## Hf<sub>2</sub>VS<sub>2</sub>Se<sub>4</sub> (space group Cm), +2% biaxial (001) strain at constant perpendicular cell length
vdW-DF2 results
remark: doubtful: the result may owe much to the strain of another method's geometry
near-Fermi-level density of states (DOS, window half-width ≈ 0.2 eV): 0.488 states/eV per atom

## CsCuMnBr6 (space group P1)
r2SCAN+U+rVV10 shifted to the HSE06 gap results
computed onset energy in excess of the band gap E<sub>g</sub>: 0.08 eV
direct absorption edge (α = 10 μm⁻¹): 1.49 eV
direct-transition absorption coefficient α(589 nm): 21 per μm
ideal PCE at 0.5 μm absorber thickness (direct transitions only): 31.0 %

## Ba<sub>3</sub>CrPu<sub>2</sub>O<sub>9</sub> (space group P3m1)
r2SCAN+U results
ΔE<sub>hull</sub>: 25 meV/atom
calculated density: 7.99 g/cc

## Nb<sub>2</sub>V<sub>2</sub>CoNi (space group Amm2)
r2SCAN results
average Bader volume of Nb: 15.6 Å^3
average Bader volume of V: 11.8 Å^3
average Bader volume of Co: 14.7 Å^3
average Bader volume of Ni: 13.7 Å^3

## LiMgPdSn-type MnFeCoSi
HSE06 results
computed energy gap for one spin direction: 2.52 eV

## Li<sub>8</sub>Pr<sub>7</sub>Ge<sub>10</sub> (space group Cmmm)
r2SCAN results
5d orbital population per Pr atom (occupied states): 2.2
DOS-weighted average of E − E<sub>F</sub> over occupied Pr 5d states: -1.93 eV
4s orbital population per Ge atom (occupied states): 1.4
DOS-weighted average of E − E<sub>F</sub> over occupied Ge 4s states: -8.05 eV
4p orbital population per Ge atom (occupied states): 3.2
DOS-weighted average of E − E<sub>F</sub> over occupied Ge 4p states: -1.91 eV

## rubidium tetrachlorocobaltate(II) (space group Pnma)
r2SCAN+U+rVV10 results
Weiss constant θ: -4.9 K

## LiMoO2(PO4) (space group P21/c)
r2SCAN results
bulk modulus K: 60 GPa

## a-Se<sub>0.48</sub>Te<sub>0.3</sub>Ge<sub>0.22</sub>
r2SCAN+rVV10 results
remark: a learned potential made the glass
mass density (ρ): 4.684 g/cc
modulus of elasticity: 15.544 GPa
average coordination number Z: 2.480
average nearest-neighbor bond length: 2.490 angstrom
energy of formation: -0.080 eV per atom

## Hf<sub>6</sub>ZnC<sub>4</sub> (space group Cmcm)
r2SCAN results
Hf 5d projected DOS at the Fermi level (states/eV per Hf atom): 0.41
Zn 3d projected DOS at the Fermi level (states/eV per Zn atom): 0.026
C 2p projected DOS at the Fermi level (states/eV per C atom): 0.085

## ordered ScTe<sub>0.5</sub>S<sub>0.5</sub> (space group R3m), (0001) surface, terminated by half a layer of Te, with Sc beneath
r2SCAN results
average surface energy: 0.98 J/m2
tensile surface stress averaged over both faces and all in-plane directions: 0.5 N/m

## PtAu4Ag (space group Cmmm), neutral Au-on-Ag antisite, 36-atom cell
r2SCAN+SOC results
near-Fermi-level density of states (DOS, window half-width ≈ 0.4 eV): 0.309 states/eV per atom

## ordered Mo<sub>0.25</sub>W<sub>0.75</sub>O<sub>3</sub> (space group Cm)
r2SCAN results
remark: doubtful
m<sub>h</sub>* (harmonic average over directions): 1.722 m₀

## NbTa<sub>2</sub>Mo<sub>5</sub> (space group I4/mmm)
PET-OMAD-S (machine-learned potential) results
lowest ω<sub>opt</sub>(Γ) (< 0 if imaginary): 140.0 cm-1

## Sc3In2Ga (space group P4/mmm), (100) surface, ending in In2Ga over 3 Sc
r2SCAN results
work function φ: 4.27 eV

## cubic ZnSe (111)A on monoclinic PbTi<sub>3</sub>O<sub>7</sub> (001)
r2SCAN+rVV10 results
W<sub>sep</sub>: 0.82 J/m2
closest atomic contact across the interface: 1.99 angstrom
interface dipole Δ: -0.35 eV

## monoclinic CoSb2 (space group P21/c)
HSE06 with spin–orbit coupling results
Seebeck coefficient S of the undoped material at 300 K along the principal axis of lowest conductivity: 35 μV K⁻¹
Seebeck coefficient S of the undoped material at 600 K along the principal axis of lowest conductivity: 52 μV K⁻¹
Seebeck coefficient S of the undoped material at 900 K along the principal axis of lowest conductivity: 62 μV K⁻¹

## Y<sub>2</sub>O<sub>2</sub>(SeO<sub>4</sub>) (space group I4<sub>1</sub>/acd)
r2SCAN results
hole eff. mass (ab plane): 1.5 m₀
effective hole mass along the crystallographic c axis: 13 m₀

## PbGe<sub>5</sub>Br<sub>12</sub> (space group C2/m)
r2SCAN+rVV10 results
ΔE<sub>hull</sub>: 25 meV/atom
cohesion energy: 2.91 eV per atom
calculated density: 4.69 g/cc
heat of formation with spin-orbit effects included: -0.602 eV per atom

## ilmenite-type zinc metatitanate
r2SCAN+U results
ΔE<sub>f</sub>: -2.67 eV per atom
observed: formation enthalpy = -309.1 kcal/mol (298 K)

## Zn6SSeTe4 (space group P3m1)
Stillinger-Weber (force field) results
lowest ω<sub>opt</sub>(Γ) (< 0 if imaginary): 32.79 cm-1

## Ni<sub>2</sub>CuGe<sub>4</sub> (space group R-3m)
r2SCAN results
computed band gap E<sub>g</sub>: 0.00 eV

## magnesium bisulfate (space group P2<sub>1</sub>/c)
r2SCAN results
G-modulus: 25.1 GPa
modulus of elasticity: 61.4 GPa
Poisson's ratio: 0.23
calculated density: 2.48 g/cc
incompressibility K: 32.3 GPa
elastic anisotropy (universal index): 0.95

## KLuSiS<sub>4</sub> (space group P2<sub>1</sub>)
r2SCAN results
ΔE<sub>hull</sub>: 0.0 meV/atom
cohesion energy: 4.69 eV per atom
calculated density: 3.63 g/cc

## BaMn(SO<sub>4</sub>)<sub>2</sub> (space group R-3)
r2SCAN+U results
net spin moment: 0.42 μB per atom

## NaSrFeF<sub>6</sub> (space group P2<sub>1</sub>2<sub>1</sub>2<sub>1</sub>)
r2SCAN+U results
ΔE<sub>f</sub>: -3.28 eV per atom

## indium(II) selenide (space group I4/mmm)
HSE06 results
computed minimum direct band gap: 1.40 eV
computed band gap with SOC: 0.08 eV
observed: InSe (phase not stated): band gap = 1.2 eV (approximate); InSe (rhombohedral, R3m): smallest direct gap = 1.35 eV

## HfMo2C2 (space group R-3m)
r2SCAN results
ΔE<sub>f</sub>: -0.49 eV per atom

## zircon gadolinium orthovanadate, (100) surface, film thickness 10.8 Å
HSE12s results
surface electron affinity: 4.09 eV

## W<sub>2</sub>MoSe<sub>2</sub>S<sub>4</sub> (space group P-6m2), N atom occupying a Se lattice site (N<sub>Se</sub>), in the growth environment that most promotes this defect
r2SCAN+rVV10 with HSE06 band edges results
E<sub>f</sub>(q = 0, E<sub>F</sub> = E<sub>VBM</sub>): 1.35 eV
E<sub>f</sub>(q = -1, E<sub>F</sub> = E<sub>VBM</sub>): 1.82 eV

## RbCrS<sub>2</sub> (space group R3m), +2% biaxial (10-10) strain at constant perpendicular cell length
LDA results
maximum local spin moment: 2.874 μB
strain-induced change in total energy: 7.987 meV/atom
mean in-plane normal stress in the tension-positive convention: 3.079 GPa

## LaY<sub>3</sub>Ru (space group P-1)
r2SCAN results
number of electrons per f.u. not assigned to any atom: 0.07